Calculated properties

At the DFT-PBEsol level, the 1H-CaAlSi (11-20) surface (10.5 Å film) shows a density of states within about 0.2 eV of the Fermi energy of 0.467 states/eV per atom.

According to SCAN, SnGe [P-3m1] has a density of states within about 0.2 eV of the Fermi energy of 0.034 states/eV per atom.